Simulation summary

* C14H14O3 (P21): r2SCAN+rVV10 E_hull 158 meV per atom, E_coh per atom 5.05 eV per atom, density 1.36 g/cm3
* SrRuF5 (C2/c): r2SCAN E_hull 51 meV per atom, E_coh per atom 4.64 eV per atom, density 4.04 g/cm3
* C7H3OClF2 (P-1): r2SCAN+rVV10 E_hull 282 meV per atom, E_coh per atom 5.21 eV per atom, density 1.83 g/cm3
* C11H8IN3O (P-1): r2SCAN+rVV10 E_hull 281 meV per atom, E_coh per atom 5.13 eV per atom, density 2.10 g/cm3, formation energy with SOC -0.035 eV per atom
* MoO2 (Fm-3m): r2SCAN+U E_hull 0.0 meV per atom, density 7.06 g/cm3; vs measured: MoO2 (distorted rutile, P21/c): density 6.47 g/cm³
* Rb2CeSnSe4 (P2/m): r2SCAN+rVV10 E_hull 54 meV per atom, E_coh per atom 3.95 eV per atom, density 4.89 g/cm3, formation energy with SOC -1.413 eV per atom
* C10H9Br4N3Pt (P2_1/m): r2SCAN+rVV10 E_hull 215 meV per atom, E_coh per atom 4.73 eV per atom, density 3.32 g/cm3, formation energy with SOC -0.122 eV per atom
* Sr4As3 (Pbam): r2SCAN+rVV10 E_hull 0.0 meV per atom, E_coh per atom 3.79 eV per atom, density 4.50 g/cm3
* Ag2S2O7 (C2/m): r2SCAN E_hull 60 meV per atom, E_coh per atom 3.89 eV per atom, density 4.26 g/cm3
* Ba2LaCo2TaO8 (P4/mmm): r2SCAN E_hull 28 meV per atom, E_coh per atom 6.17 eV per atom, density 7.33 g/cm3
* K2Np(BO3)2 (R-3m): r2SCAN E_hull 25 meV per atom, E_coh per atom 6.00 eV per atom, density 4.64 g/cm3, formation energy with SOC -2.776 eV per atom
* Fr2RuBr6 (Fm-3m): r2SCAN+rVV10 E_hull 0.0 meV per atom, density 5.56 g/cm3
* PbYInBr6 (P-31c): r2SCAN+rVV10 E_hull 36 meV per atom, E_coh per atom 3.54 eV per atom, density 4.49 g/cm3, formation energy with SOC -1.399 eV per atom
* FrPtIO6 (P312): r2SCAN E_hull 3 meV per atom, density 6.48 g/cm3, formation energy with SOC -0.757 eV per atom
* Hg4GeS6 (Cc): r2SCAN+rVV10 E_hull 18 meV per atom, E_coh per atom 2.58 eV per atom, density 6.82 g/cm3, formation energy with SOC -0.272 eV per atom; vs measured: density 6.9 g/cm³ (low-temperature monoclinic)
* RbMgPuBr6 (P-31c): r2SCAN+U E_hull 22 meV per atom, density 4.04 g/cm3
* CsICl3 (I4/mmm): r2SCAN+rVV10 E_hull 94 meV per atom, E_coh per atom 2.35 eV per atom, density 3.15 g/cm3, formation energy with SOC -1.124 eV per atom
* Ca2Al(SO4)2ClF2·4H2O (I4/m): r2SCAN E_hull 2 meV per atom, E_coh per atom 4.44 eV per atom, density 2.38 g/cm3
* Sr2BiAlS5 (Cmc2_1): r2SCAN E_hull 12 meV per atom, E_coh per atom 4.29 eV per atom, density 4.28 g/cm3, formation energy with SOC -1.559 eV per atom
* C13H13O5PW (P-1): r2SCAN+rVV10 E_hull 324 meV per atom, E_coh per atom 5.05 eV per atom, density 2.23 g/cm3, formation energy with SOC -0.293 eV per atom
* BiIrI6 (C2): r2SCAN+rVV10 E_hull 48 meV per atom, E_coh per atom 2.67 eV per atom, density 6.25 g/cm3, formation energy with SOC -0.258 eV per atom
* KV2SbO8 (C2/m): r2SCAN E_hull 0.0 meV per atom, E_coh per atom 5.21 eV per atom, density 3.40 g/cm3, formation energy with SOC -2.252 eV per atom
* Rb2Ca2BiAs (P4mm): r2SCAN+rVV10 E_hull 14 meV per atom, E_coh per atom 2.90 eV per atom, density 3.88 g/cm3, formation energy with SOC -0.940 eV per atom
* Fr3Rb2IO6 (C2/m): r2SCAN E_hull 4 meV per atom, density 6.62 g/cm3, formation energy with SOC -1.231 eV per atom